| compound | space group | case | theory | remark | result |
|---|---|---|---|---|---|
| t-ZrO<sub>2</sub> | - | vanadium incorporated on the zirconium sublattice | DD-RSH-CAM | - | (+1/0) charge transition level above the VBM 2.26 eV; (+1/0) charge transition level below the CBM 4.40 eV; (0/-1) charge transition level above the VBM 2.98 eV; (0/-1) charge transition level below the CBM 3.68 eV; (-1/-2) charge transition level above the VBM 5.27 eV; (-1/-2) charge transition level below the CBM 1.38 eV |
| h-BN | P6<sub>3</sub>/mmc | tungsten incorporated on the boron sublattice (W<sub>B</sub>) | HSE06 | - | (-1/-2) charge transition level above the VBM 5.44 eV; (-1/-2) charge transition level below the CBM 0.07 eV |
| α-GaN | - | calcium–zinc defect pair (Ca<sub>Ga</sub>–Zn<sub>Ga</sub>) | HSE06 | the host may rearrange around Ca_Ga–Zn_Ga(+1) | (+1/-1) charge transition level above the VBM 0.45 eV; (+1/-1) charge transition level below the CBM 2.75 eV |
| hexagonal delafossite ScCuO<sub>2</sub> | - | interstitial copper (Cu<sub>i</sub>) | r2SCAN with HSE06 band edges | further charges may be stable | (+1/-1) charge transition level above the VBM 2.62 eV; (+1/-1) charge transition level below the CBM 1.04 eV |
| monoclinic SnPO<sub>3</sub>F | P2<sub>1</sub>/c | oxygen vacancy defect (Vac<sub>O</sub>), site 4e at 0.24 0.58 0.98 | HSE06 | further charges may be stable | (+2/0) charge transition level above the VBM 1.60 eV; (+2/0) charge transition level below the CBM 2.86 eV |
| tetragonal NbDyO<sub>4</sub> | I4<sub>1</sub>/a | vanadium incorporated on the niobium sublattice | HSE06 | further charges may be stable; 4f levels left out | (+2/0) charge transition level above the VBM 0.80 eV; (+2/0) charge transition level below the CBM 4.65 eV; (0/-1) charge transition level above the VBM 3.37 eV; (0/-1) charge transition level below the CBM 2.08 eV; (-1/-2) charge transition level above the VBM 3.77 eV; (-1/-2) charge transition level below the CBM 1.69 eV |
| tetragonal HfSiO<sub>4</sub> | I4<sub>1</sub>/amd | aluminum–silicon defect pair (Al<sub>Si</sub>–Si<sub>Hf</sub>) | r2SCAN | Al_Si–Si_Hf can rearrange into a lower defect | (0/-1) charge transition level above the VBM 0.33 eV; (-1/-2) charge transition level above the VBM 4.71 eV; (-2/-3) charge transition level above the VBM 5.29 eV |
| orthorhombic InScS<sub>3</sub> | Cmc2<sub>1</sub> | sulfur vacancy defect (Vac<sub>S</sub>), site 4a at 0 0.27 0.27 | DD-RSH-CAM | further charges may be stable | (+2/0) charge transition level above the VBM 1.67 eV; (+2/0) charge transition level below the CBM 1.54 eV |
| triclinic Na<sub>2</sub>KP<sub>3</sub>O<sub>9</sub> | P-1 | hydrogen interstitial defect (H<sub>i</sub>) | DD-RSH-CAM | - | (+1/-1) charge transition level above the VBM 6.31 eV; (+1/-1) charge transition level below the CBM 4.06 eV |
| CaV2O6 | C2/m | interstitial V | HSE06 | - | (+4/+3) charge transition level above the VBM 1.29 eV; (+4/+3) charge transition level below the CBM 3.22 eV; (+1/0) charge transition level above the VBM 3.12 eV; (+1/0) charge transition level below the CBM 1.39 eV |
| monoclinic CuYSe<sub>2</sub> | P2/m | hydrogen interstitial defect (H<sub>i</sub>) | HSE06 | - | (+1/-1) charge transition level above the VBM 0.84 eV; (+1/-1) charge transition level below the CBM 0.77 eV |
| columbite-type V<sub>2</sub>ZnO<sub>6</sub> | - | nickel incorporated on the zinc sublattice (Ni<sub>Zn</sub>) | r2SCAN with HSE06 band edges | - | (+2/+1) charge transition level above the VBM 0.88 eV; (+2/+1) charge transition level below the CBM 2.62 eV; (+1/0) charge transition level above the VBM 1.03 eV; (+1/0) charge transition level below the CBM 2.47 eV |